DFT results

GFN1-xTB (tight binding) gives SnSiGe2 (I-42d) a unit cell volume of 403.2 Å³, a number of formula units Z of 4 and a volume per atom of 25.20 Å³.
r2SCAN meta-GGA gives tetragonal Li<sub>3</sub>Be<sub>4</sub>Si<sub>4</sub> (I4/mmm) a unit cell volume of 297.9 Å³ and a number of formula units Z of 2.